{"formula": "(010) Ti₂Nb₂CN₃ surface", "sg": "C2/m", "case": "7.6 Å film", "xc": "HSEsol", "remark": "doubtful: it includes the strain energy of another functional's geometry", "surface energy [J/m2]": 3.14}
{"formula": "sodium nitrite (NaNO₂)", "sg": "Imm2", "xc": "the Bethe-Salpeter equation (on r2SCAN's bands)", "binding energy of the lowest singlet exciton by the Bethe-Salpeter equation [eV]": 4.425, "height of the first bright exciton above the lowest singlet [meV]": 2854, "separation of the lowest singlet from the first that isn't dark [meV]": 0.000, "total oscillator strength of the first bright exciton [per nm³]": 0.22, "best-polarised oscillator strength of the first bright exciton [per nm³]": 0.7, "height of the lowest singlet exciton above the lowest triplet [meV]": 1071.0}
{"formula": "I-42m Cu2HgSiTe4(001) on P-43m Cu3TaTe4(100)", "xc": "r2SCAN+rVV10", "work of separation [J/m²]": 0.79, "shortest distance across [Å]": 2.57, "interface dipole [eV]": 0.43}
{"formula": "K₅GaI₆", "sg": "C2/m", "xc": "r2SCAN+rVV10", "nearest neighbours (Ga–I) [Å]": 3.37, "nearest neighbours (K–I) [Å]": 3.46}
{"formula": "alpha-NaAlO2", "sg": "R-3m", "xc": "r2SCAN", "net moment [μB/atom]": 0.00}
{"formula": "amorphous aluminum boron oxynitride (Al₀.₅₂B₀.₄₈O₁.₀₁₈N₀.₃₂₁)", "xc": "r2SCAN+rVV10", "remark": "a learned potential made the glass", "harmonic heat capacity (500 K) [J/(g K)]": 1.11, "harmonic heat capacity (600 K) [J/(g K)]": 1.19}
{"formula": "P4/nmm BiOI(001) on Pm-3m SrTiO3(100), fit 2", "xc": "r2SCAN+rVV10", "work of separation [J/m²]": 0.318, "shortest distance across [Å]": 3.28, "interface dipole [eV]": -0.151}
{"formula": "Mg₃Mn₃(AsO₄)₄", "sg": "P2₁/c", "xc": "r2SCAN+U shifted to the HSE06 gap", "refractive index at long wavelengths": 1.74, "electronic permittivity": 3.01, "refractive index at 589 nm": 1.76, "birefringence at long wavelengths": 0.038, "birefringence at 589 nm": 0.041, "Abbe number": 43}
{"formula": "Pt₂CrS₆", "sg": "C2/m", "xc": "r2SCAN+rVV10", "calculated band gap with spin-orbit coupling [eV]": 0.00}
{"formula": "ZnPt3O6", "sg": "Cmmm", "case": "neutral Zn vacancy, Zn-rich", "xc": "r2SCAN", "unrelaxed formation energy [eV]": 3.72, "change of net moment [μB]": 0.0}
{"formula": "Cs3KTl2H6", "sg": "P-3m1", "xc": "r2SCAN+rVV10", "nearest neighbours (Tl–H) [Å]": 2.02, "nearest neighbours (K–H) [Å]": 2.63, "nearest neighbours (Cs–H) [Å]": 3.25}
{"formula": "Am₂Ge₂O₇", "sg": "Fd3̄m", "xc": "r2SCAN", "remark": "without LO-TO splitting", "top optical phonon [cm-1]": 689}